First-principles data

1. Y6N5 (space group C2/m): r²SCAN volume-normalised absorption cross-section of a small spherical particle in water over 400–700 nm 12 μm²/μm³, volume-normalised absorption cross-section of a small spherical particle in water over 700–1350 nm 15 μm²/μm³
2. YZr4S8 (space group R-3m, No. 166): r²SCAN volume-normalised absorption cross-section of a small spherical particle in water over 400–700 nm 9.9 μm²/μm³, volume-normalised absorption cross-section of a small spherical particle in water over 700–1350 nm 17 μm²/μm³
3. Ti3Nb2B6 (space group Cmmm, No. 65): r²SCAN volume-normalised absorption cross-section of a small spherical particle in water over 400–700 nm 12 μm²/μm³, volume-normalised absorption cross-section of a small spherical particle in water over 700–1350 nm 5.2 μm²/μm³
4. La3Ni3Bi (space group P63/m): r²SCAN volume-normalised absorption cross-section of a small spherical particle in water over 400–700 nm 15 μm²/μm³, volume-normalised absorption cross-section of a small spherical particle in water over 700–1350 nm 5.2 μm²/μm³
5. Mg2NiPd (space group Fm-3m): r²SCAN volume-normalised absorption cross-section of a small spherical particle in water over 400–700 nm 23 μm²/μm³, volume-normalised absorption cross-section of a small spherical particle in water over 700–1350 nm 5.1 μm²/μm³
6. Ca3Pd6In2 (space group Im-3m, No. 229): r²SCAN volume-normalised absorption cross-section of a small spherical particle in water over 400–700 nm 21 μm²/μm³, volume-normalised absorption cross-section of a small spherical particle in water over 700–1350 nm 6.9 μm²/μm³
7. Li2MgPb (space group Fm-3m): r²SCAN volume-normalised absorption cross-section of a small spherical particle in water over 400–700 nm 6.8 μm²/μm³, volume-normalised absorption cross-section of a small spherical particle in water over 700–1350 nm 6.1 μm²/μm³
8. Hf2NbZn (space group P4/mmm): r²SCAN volume-normalised absorption cross-section of a small spherical particle in water over 400–700 nm 14 μm²/μm³, volume-normalised absorption cross-section of a small spherical particle in water over 700–1350 nm 4.3 μm²/μm³
9. Mg5Rh2 (space group R-3m, No. 166): r²SCAN volume-normalised absorption cross-section of a small spherical particle in water over 400–700 nm 21 μm²/μm³, volume-normalised absorption cross-section of a small spherical particle in water over 700–1350 nm 5.6 μm²/μm³
10. Ag2Au6Sn (space group C2/m, No. 12): r²SCAN volume-normalised absorption cross-section of a small spherical particle in water over 400–700 nm 23 μm²/μm³, volume-normalised absorption cross-section of a small spherical particle in water over 700–1350 nm 2.5 μm²/μm³
11. YMg2Au4Ga (space group R-3m): r²SCAN volume-normalised absorption cross-section of a small spherical particle in water over 400–700 nm 14 μm²/μm³, volume-normalised absorption cross-section of a small spherical particle in water over 700–1350 nm 4.0 μm²/μm³
12. KMg3In2 (space group Immm, No. 71): r²SCAN volume-normalised absorption cross-section of a small spherical particle in water over 400–700 nm 14 μm²/μm³, volume-normalised absorption cross-section of a small spherical particle in water over 700–1350 nm 6.1 μm²/μm³
13. MnCo2Al3 (space group P4/mmm): r²SCAN volume-normalised absorption cross-section of a small spherical particle in water over 400–700 nm 18 μm²/μm³, volume-normalised absorption cross-section of a small spherical particle in water over 700–1350 nm 6.3 μm²/μm³
14. Mg2Pd3Au (space group Cmmm, No. 65): r²SCAN volume-normalised absorption cross-section of a small spherical particle in water over 400–700 nm 22 μm²/μm³, volume-normalised absorption cross-section of a small spherical particle in water over 700–1350 nm 5.3 μm²/μm³
15. SrZnGe (space group P-6m2): r²SCAN volume-normalised absorption cross-section of a small spherical particle in water over 400–700 nm 14 μm²/μm³, volume-normalised absorption cross-section of a small spherical particle in water over 700–1350 nm 3.3 μm²/μm³
16. Fe5Pt (space group Cmmm, No. 65): r²SCAN volume-normalised absorption cross-section of a small spherical particle in water over 400–700 nm 16 μm²/μm³, volume-normalised absorption cross-section of a small spherical particle in water over 700–1350 nm 5.0 μm²/μm³
17. MgAg3Ga2 (space group Cmmm): r²SCAN volume-normalised absorption cross-section of a small spherical particle in water over 400–700 nm 13 μm²/μm³, volume-normalised absorption cross-section of a small spherical particle in water over 700–1350 nm 2.8 μm²/μm³
18. BaCaPdAl (space group R3m, No. 160): r2SCAN+rVV10 volume-normalised absorption cross-section of a small spherical particle in water over 400–700 nm 52 μm²/μm³, volume-normalised absorption cross-section of a small spherical particle in water over 700–1350 nm 6.0 μm²/μm³
19. Mo2AlB2 (space group P4/mbm, No. 127): r²SCAN volume-normalised absorption cross-section of a small spherical particle in water over 400–700 nm 6.7 μm²/μm³, volume-normalised absorption cross-section of a small spherical particle in water over 700–1350 nm 5.0 μm²/μm³
20. Ba3Ag4Sn2 (space group C2/m, No. 12): r²SCAN volume-normalised absorption cross-section of a small spherical particle in water over 400–700 nm 33 μm²/μm³, volume-normalised absorption cross-section of a small spherical particle in water over 700–1350 nm 5.6 μm²/μm³
21. LaPdCuP2 (space group I-4m2, No. 119): r²SCAN volume-normalised absorption cross-section of a small spherical particle in water over 400–700 nm 13 μm²/μm³, volume-normalised absorption cross-section of a small spherical particle in water over 700–1350 nm 5.3 μm²/μm³
22. EuCuAs (space group P63/mmc): r²SCAN volume-normalised absorption cross-section of a small spherical particle in water over 400–700 nm 11 μm²/μm³, volume-normalised absorption cross-section of a small spherical particle in water over 700–1350 nm 3.4 μm²/μm³
23. Y2IrGa6 (space group C2/m, No. 12): r²SCAN volume-normalised absorption cross-section of a small spherical particle in water over 400–700 nm 13 μm²/μm³, volume-normalised absorption cross-section of a small spherical particle in water over 700–1350 nm 4.9 μm²/μm³
24. InGa3 (space group Cmcm): r²SCAN volume-normalised absorption cross-section of a small spherical particle in water over 400–700 nm 3.5 μm²/μm³, volume-normalised absorption cross-section of a small spherical particle in water over 700–1350 nm 1.2 μm²/μm³
25. CaAg6Sn6 (space group Immm, No. 71): r²SCAN volume-normalised absorption cross-section of a small spherical particle in water over 400–700 nm 12 μm²/μm³, volume-normalised absorption cross-section of a small spherical particle in water over 700–1350 nm 3.3 μm²/μm³
26. Sc2GeAs (space group R-3m): r²SCAN volume-normalised absorption cross-section of a small spherical particle in water over 400–700 nm 17 μm²/μm³, volume-normalised absorption cross-section of a small spherical particle in water over 700–1350 nm 7.4 μm²/μm³
27. MgAg6Zn6 (space group Immm, No. 71): r²SCAN volume-normalised absorption cross-section of a small spherical particle in water over 400–700 nm 11 μm²/μm³, volume-normalised absorption cross-section of a small spherical particle in water over 700–1350 nm 2.9 μm²/μm³
28. BaRh2Ga (space group R-3m, No. 166): r²SCAN volume-normalised absorption cross-section of a small spherical particle in water over 400–700 nm 18 μm²/μm³, volume-normalised absorption cross-section of a small spherical particle in water over 700–1350 nm 5.2 μm²/μm³
29. Nb6MoCo (space group I4/mmm): r²SCAN volume-normalised absorption cross-section of a small spherical particle in water over 400–700 nm 11 μm²/μm³, volume-normalised absorption cross-section of a small spherical particle in water over 700–1350 nm 3.2 μm²/μm³
30. Ca2MgIn (space group Fm-3m, No. 225): r²SCAN volume-normalised absorption cross-section of a small spherical particle in water over 400–700 nm 21 μm²/μm³, volume-normalised absorption cross-section of a small spherical particle in water over 700–1350 nm 8.6 μm²/μm³
31. Hf2ZrZn (space group P2/m): r²SCAN volume-normalised absorption cross-section of a small spherical particle in water over 400–700 nm 12 μm²/μm³, volume-normalised absorption cross-section of a small spherical particle in water over 700–1350 nm 4.3 μm²/μm³
32. WRuIr2 (space group Cmcm, No. 63): r²SCAN volume-normalised absorption cross-section of a small spherical particle in water over 400–700 nm 5.7 μm²/μm³, volume-normalised absorption cross-section of a small spherical particle in water over 700–1350 nm 2.7 μm²/μm³